Simulation summary

According to PET-OMat-S (machine-learned potential), K2FeSe2 [Ibam, #72] has a B_0 of 20 GPa.
According to r2SCAN+rVV10 shifted to the HSE06 gap, La5As4N [I4, #79] has a calculated offset of the absorption onset above the band gap of 0.32 eV, a photon energy at which the direct absorption coefficient reaches 10 μm⁻¹ of 1.10 eV, an α_dir(589 nm) of 32 per μm and an ideal solar conversion efficiency of a 0.5 micron thick PV cell without phonon-assisted absorption of 2.3 %.
According to HSE06 + SOC, electrons in Ba2CaSnSe4 [P2/m, #10] has a thermopower S with 1e+18 carriers/cm³ at 600 K of -603 uV/K, a thermopower S with 1e+19 carriers/cm³ at 600 K of -406 uV/K, a thermopower S with 1e+20 carriers/cm³ at 600 K of -218 uV/K and a thermopower S with 1e+21 carriers/cm³ at 600 K of -76 uV/K.
At the MACE-MPA-0 (machine-learned potential) level, Rb2CdGeO4 [I-4, #82] (remark: without LO-TO splitting) shows a highest Γ-point phonon frequency of 699 cm⁻¹.
According to GW (G₀W₀@HSE06), diniobium trioxide (Nb2O3) [R-3, #148] has a calculated lowest direct bandgap of 0.71 eV, a quasiparticle weight at the valence band maximum of 0.72, a QP weight at the CBM of 0.69, a calculated band gap in the presence of spin-orbit coupling of 0.59 eV and a calculated spin-orbit-corrected direct band-gap energy of 0.71 eV.
At the rev-vdW-DF2 level, TiPtO4 [Cmmm, #65] shows a reflectivity at 589 nm of 34.30 %, an index of refraction n for 589 nm light of 3.690, an extinction coefficient κ (λ = 589 nm) of 0.687, an index of refraction n for 193 nm light of 2.286, an extinction coefficient κ (λ = 193 nm) of 1.914 and a frequency of the lowest Γ-point optical mode (negative values denote imaginary frequencies) of 48.74 cm⁻¹.
At the r2SCAN+rVV10 level, ZnIn4P4S [R3m, #160] shows an electron density-of-states effective mass of 0.11 m0, a N_c at 300 K of 8.6e+17 per cm³, an energy separation to the next conduction band of 0.60 eV, a m_h of 0.70 m0, a density-of-states mass m_d* for holes of 1.5 m0 and an effective density of states for holes at T = 300 K of 4.7e+19 per cm³.
According to r2SCAN, Hf4PtN2 [Cmcm, #63] has a number of electrons in occupied 5d states per Hf atom of 2.7, an occupied Hf 5d band center relative to the Fermi level of -3.12 eV, a number of electrons in occupied 5d states per Pt atom of 8.7, an occupied Pt 5d band center relative to the Fermi level of -4.44 eV, a number of electrons in occupied 2p states per N atom of 4.1 and an occupied N 2p band center relative to the Fermi level of -5.32 eV.
At the r2SCAN+rVV10 level, La5Sb4Te [Immm, #71] shows a calculated band gap in the presence of spin-orbit coupling of 0.00 eV.
According to r2SCAN, indium orthotantalate (InTaO4) [I41md, #109] has an upper bound on the polarization switching barrier of 243 meV atom⁻¹, a polar double-well depth (upper bound) of 184 meV atom⁻¹, an upper bound on the ideal switching field of 70.4 MV/cm and an energy of the nonpolar reference structure relative to the polar phase of 184 meV atom⁻¹.
At the r2SCAN level, Ni2RuPd [P4/mmm, #123] shows a V_zz at the Ni nucleus of 0.59 ×10²¹ V/m², an EFG asymmetry (Ni) of 0.00, an absolute value of the nuclear quadrupole coupling constant of nickel of 2.31 MHz, a highest zero-field quadrupole resonance frequency of the Ni nuclei of 1.15 MHz, a V_zz at the Ru nucleus of -0.40 ×10²¹ V/m² and an EFG asymmetry (Ru) of 0.00.
According to r2SCAN, BaAg2In [P63/mmc] has a V_zz at the In nucleus of 8.90 ×10²¹ V/m², an EFG asymmetry (In) of 0.00, an absolute value of the nuclear quadrupole coupling constant of indium of 166 MHz and a highest zero-field quadrupole resonance frequency of the In nuclei of 27.7 MHz.